Calculated properties

rhombohedral LaAlO3 (R-3c); r2SCAN+D3(BJ); static dielectric constant κ: 25.9 [observed: static permittivity = 24 (rhombohedral perovskite, approximate value)]
rhombohedral CaFe₃(CO₃)₄ (R3, No. 146); r2SCAN+U and HSE06; static dielectric constant κ: 9.8